Cu1 O6 Sr1 Te1 in P-31m by PBEsol+DMFT → γel 28.773 mJ/(mol K²)